With r2SCAN, we obtain for the Pd–Pt antisite pair in ScPdPtGa (space group No. 216) (charge: 0) a formation energy of a close antisite pair of 0.18 eV.

Calculations on SiCH2Cl3 (space group P21/c) with r2SCAN+rVV10 yield a shear modulus of 5.9 GPa, a Young's modulus of elasticity of 14.6 GPa, a ν of 0.24, a ρ_calc of 1.88 g/cc, a bulk modulus of elasticity of 9.2 GPa and a universal elastic anisotropy index of 1.2.

Calculations on C7H4N2F2 (space group P-1) with r2SCAN+rVV10 yield an electron effective mass at 5° from the c axis of 4.6 m₀, an electron effective mass at 31° from [110] of 9.6 m₀ and an electron effective mass at 8° from [1−10] of 24 m₀.

With r2SCAN, we obtain for ordered Sr0.5Ca0.5S3 (space group No. 81) a V/N of 21.5 Å³/atom.

Calculations on Hf2PtAuAlN (space group No. 156) with r2SCAN yield a magnetic moment of 0.00 μB per atom.

With B3LYP, we obtain for ScSb3Se4Te2 (space group No. 8) a calculated E_g^dir of 1.263 eV.

Calculations on Ba2Pd6AuSi (space group No. 12) with r2SCAN yield a D(E_F) of 0.32 per eV per atom.

Calculations on ZrIrPtIn (space group No. 119) with r2SCAN yield an In 5s orbital occupancy per atom of 1.1, an occupied In 5s band center relative to the Fermi level of -7.20 eV, an In 5p orbital occupancy per atom of 2.4 and an occupied In 5p band center relative to the Fermi level of -4.09 eV.

Calculations on rhombohedral CaUO4 with r2SCAN yield a bulk modulus of 154 GPa.

Calculations on MgZnGe2O6 (space group C2/c) with r2SCAN shifted to the HSE06 gap yield a refractive index at 589 nm in a direction 32° from the a axis of 1.82, a b-axis refractive index at 589 nm of 1.82 and a refractive index at 589 nm at 44° to the c axis of 1.84.

Calculations on K2PtTe2 (space group No. 71) with HSE06+D3 yield a magnetic moment of 0.00 μB per atom.

With r2SCAN, we obtain for YCo2SiC (space group No. 63) a C44 of 70.6 GPa, a C55 of 131 GPa and a C66 of 94.5 GPa.